Computed values

According to r2SCAN, Sc<sub>3</sub>NiC<sub>4</sub> in Immm has a density of 4.52 g/cm³, an energy above competing phases of -11 meV/atom, a cohesive energy of 6.44 eV/atom and a states at Fermi level of 0.21 per eV per atom.
At the r2SCAN level, the V<sub>4</sub>Si<sub>2</sub>C (130) surface in Pbam (V termination above V and V) shows an outer atoms move out from slab middle (V) of -0.05 Å.
At the PBEsol level, In3Al2As4Sb in R3m shows a lowest optical phonon at the zone centre (negative if imaginary) of 26.98 cm⁻¹.
According to r2SCAN, NpHO in R-3m has an energy above hull of 0.0 meV/atom, a cohesive energy of 5.39 eV/atom, a density of 10.04 g/cm³ and a formation energy with spin-orbit coupling of -2.162 eV/atom.
At the r2SCAN+rVV10 with HSE06 band edges level, a praseodymium atom occupying a potassium lattice site (PrK) in K<sub>3</sub>Al<sub>2</sub>As<sub>3</sub> in P2<sub>1</sub>/m (site 2e at 0.03 0.25 0.15) (remark: further charges may be stable) shows a zero phonon line (hole capture at charge +1) of 1.21 eV, a relaxation energy (hole capture at charge +1) of 0.22 eV, a mean phonon energy (hole capture at charge +1) of 28 meV, a lower bound on the Huang Rhys factor (hole capture at charge +1) of 7.8, a classical barrier to nonradiative capture (hole capture at charge +1) of 1.10 eV and an emission peak if radiative (hole capture at charge +1) of 0.99 eV.
According to r2SCAN+rVV10, the hexagonal Nb<sub>3</sub>Te<sub>4</sub>(10-10)/rhombohedral NaHoS<sub>2</sub>(10-14) interface (remark: this method failed a lab check: work of separation) has a work of separation of 0.72 J/m².
According to PET-OMat-S (machine-learned potential), Sn<sub>3</sub>AsTe<sub>2</sub> in C2/m has a formation energy of -0.2 eV per atom.
At the MS2 level, FePtPdCu in I-4m2 shows a density of states within about 0.2 eV of the Fermi level of 0.414 states/eV per atom, a mean Fermi velocity of 5.550 10⁵ m/s, a spin polarisation near the Fermi level of -35.76 % and a largest spin moment on one atom of 3.227 μB.
According to PBEsol, CsCa<sub>2</sub>TaO<sub>5</sub> in Immm has a static dielectric constant of 26.
At the r2SCAN level, the Mössbauer hyperfine parameters of 193Ir in Ir<sub>2</sub>ZnAl<sub>8</sub> in C2/m shows an isomer shift against Ir metal (Ir) of 0.59 mm/s.
At the r2SCAN+rVV10 level, monoclinic BaCuAsSe3 in P2_1/m shows an energy above hull of 99 meV/atom, a cohesive energy of 3.78 eV/atom and a density of 5.72 g/cm³.
At the r2SCAN level, BaPd<sub>3</sub>Ge in Imma shows a shear modulus of 26.9 GPa, a Young's modulus of 73.2 GPa, a Poisson ratio of 0.36, a density of 8.07 g/cm³, a hydrostatic bulk modulus of 84.9 GPa and a universal anisotropy index of 0.80.
At the r2SCAN+rVV10 level, Tl<sub>2</sub>RaO<sub>2</sub> in R-3m shows a theoretical band gap of 1.6 eV.
At the r2SCAN level, Li<sub>3</sub>EuMnN<sub>3</sub> in R-3 shows a mean Bader charge (Li) of 0.86 e, a mean Bader charge (Eu) of 1.51 e, a mean Bader charge (Mn) of 1.15 e and a mean Bader charge (N) of -1.75 e.
At the r2SCAN+rVV10 level, Cs<sub>2</sub>NaZrI<sub>6</sub> in C2/m shows an electron mass (along b) of 0.81 m_e, an electron mass (at 18° from the normal to the ab plane) of 11 m_e and an electron mass (at 18° from a) of 38 m_e.
At the r2SCAN + SOC level, half-Heusler ScPtBi (remark: The undoped crystal's own electrons and holes change the coefficient by 10 μV/K or more up to 10¹⁹ per cm³ at 300 K, up to 10²⁰ at 600 K and up to 10²⁰ at 900 K, and the second set's often at heavier doping and lower temperature too. Those values, of which some even have their sign reversed, hang on the gap, and on giving electrons and holes the same relaxation time. HSE06 gives these bands no gap) shows a undoped conductivity over relaxation time (300 K) of 0.98 ×10¹⁸ per Ω m s, a undoped conductivity over relaxation time (600 K) of 2.7 ×10¹⁸ per Ω m s and a undoped conductivity over relaxation time (900 K) of 5.2 ×10¹⁸ per Ω m s.
According to r2SCAN, CaV<sub>2</sub>Ga<sub>4</sub> in I4/mmm has a field gradient Vzz (Ca) of 1.59 ×10²¹ V/m², a field gradient's asymmetry (Ca) of 0.00, a quadrupole coupling size (Ca) of 1.57 MHz, a highest NQR line (Ca) of 0.335 MHz, a field gradient Vzz (V) of -4.33 ×10²¹ V/m² and a field gradient's asymmetry (V) of 0.00.
At the r2SCAN level, YFeGa in C2/m shows an electrons per atom (filled shells, Y 4d) of 2.1, a band centre from the Fermi level (filled shells, Y 4d) of -2.14 eV, an electrons per atom (filled shells, Fe 3d) of 6.8, a band centre from the Fermi level (filled shells, Fe 3d) of -2.34 eV, an electrons per atom (filled shells, Ga 4s) of 1.2 and a band centre from the Fermi level (filled shells, Ga 4s) of -6.70 eV.
According to HSE06, Ce(SH)2Cl in P21/m has a theoretical band gap of 3.7 eV.
According to HSE06, sulfur monobromide (S<sub>2</sub>Br<sub>2</sub>) in Aea2 has a theoretical band gap of 2.9 eV.
At the r2SCAN+rVV10 level, C8H20AlN3 in P-1 shows an electron density of states mass of 0.86 m_e, an effective density of conduction states at 300 K of 2e+19 per cm³, a distance to the next conduction band of 0.75 eV, a hole mass of 8.4 m_e, a hole density of states mass of 6.1 m_e and an effective density of valence states at 300 K of 3.8e+20 per cm³.
At the r2SCAN level, the C11b TaNi<sub>2</sub> (110) surface (remark: on (110), C next to Ta, H to Ni and Ta) shows an energy of CH4's fragments side by side in r2SCAN of -0.41 eV.
At the r2SCAN, against HSE06's band edges level, boron on the silicon site in monoclinic RaGeSi5N8 in Cm shows a defect's donor level, below the conduction-band bottom of 3.60 eV, a defect's acceptor level, above the valence-band top of 1.68 eV and a defect's deepest level, from the nearer band edge of 1.68 eV.
At the r2SCAN level, Nb4MoMn in P4/mmm shows a bulk modulus of 205 GPa.
At the r2SCAN+rVV10 with HSE06 band edges level, a selenium self-interstitial (Se<sub>i</sub>) in ordered CdSe<sub>0.5</sub>S<sub>0.5</sub> in P3m1 shows a zero phonon line (electron capture at charge +1) of 1.27 eV, a relaxation energy (electron capture at charge +1) of 0.40 eV, a mean phonon energy (electron capture at charge +1) of 24 meV, a classical barrier to nonradiative capture (electron capture at charge +1) of 0.48 eV, an emission peak if radiative (electron capture at charge +1) of 0.87 eV and an emission width at 300 K (electron capture at charge +1) of 0.35 eV.
At the r2SCAN level, calcium hafnium sulfide (CaHfS<sub>3</sub>) in Pnma shows a formation energy of -2.0 eV per atom.
According to r2SCAN, Ti<sub>4</sub>InC<sub>2</sub>S in P-6m2 has a field gradient Vzz (S) of 2.49 ×10²¹ V/m², a field gradient's asymmetry (S) of 0.00, a quadrupole coupling size (S) of 4.17 MHz and a highest NQR line (S) of 2.09 MHz.
According to PBEsol, TaPd6Zn in P4/mmm has a phonon-limited resistivity at 300 K of 17 μΩ cm.
At the r2SCAN level, MgRh<sub>2</sub>Ge in Fm-3m shows a plasma frequency of 4.42 eV, a rms Fermi velocity of 6.36 ×10⁵ m/s and a resistivity times mean free path of 18.2 ×10⁻¹⁶ Ω m².
According to r2SCAN, Fe2PtCu in P4/mmm has a volume of 13 Å³ per atom.
According to PBEsol, a tellurium atom occupying a selenium lattice site (TeSe) (next to 3 Ba and 3 La) in BaLa<sub>2</sub>Se<sub>3</sub> in P-3m1 (1 in 12) has a density of states within about 0.4 eV of the Fermi level of 0.466 states/eV per atom.
At the r2SCAN+rVV10 level, C<sub>14</sub>H<sub>20</sub>N<sub>6</sub>NiS<sub>4</sub> in P-1 shows a shear modulus of 4.2 GPa, a Young's modulus of 11.4 GPa, a Poisson ratio of 0.35, a density of 1.53 g/cm³, a hydrostatic bulk modulus of 11.4 GPa and a universal anisotropy index of 12.